r²SCAN+rVV10 run on trigonal RbLiCrO4 (P31c) finished: cell volume V = 223.4 Å³, number of formula units Z = 2, volume per atom = 15.96 Å³
AM05 run on tetragonal Ba2ZnF6 (I4/mmm) finished: cell volume (18 atoms) = 266.8 Å³
r²SCAN run on rhombohedral BiMgF6 (R-3) finished: volume of the conventional unit cell (hexagonal axes, 24 atoms) = 341.8 Å³, volume per atom = 14.24 Å³
r²SCAN run on rhombohedral CeUSb2 (R-3m) finished: volume of the conventional unit cell (hexagonal axes, Z = 3) = 394.2 Å³, volume per atom = 32.85 Å³